Computed values

Within r2SCAN, Rh3Ga (I4/mmm) is found to have an energy above the convex hull of 14 meV atom⁻¹, an atomisation energy per atom of 5.14 eV/atom, an electronic DOS g(EF) of 0.58 per eV per atom, a bare Sommerfeld coefficient of 5.48 mJ/(mol K²) and a theoretical density of 11.43 g/cm³.

La3Rh4In4 (Immm) was studied in r2SCAN, where its energy above the convex hull equals 46 meV atom⁻¹, its atomisation energy per atom equals 4.66 eV/atom, its electronic DOS g(EF) equals 0.52 per eV per atom, its bare Sommerfeld coefficient equals 13.5 mJ/(mol K²) and its theoretical density equals 8.62 g/cm³.